Simulation summary

1. scheelite CaWO₄: a fit to the RPA's screening (on r²SCAN's bands) inverse range of the screening 1.42 Å⁻¹
2. AgCuZnSiTe₄ (I4̄, tetragonal), at T = 300 K: r²SCAN+rVV10 median free path (heat carriers) 71 nm, median speed (heat carriers) 1.7 km/s, median lifetime (heat carriers) 37 ps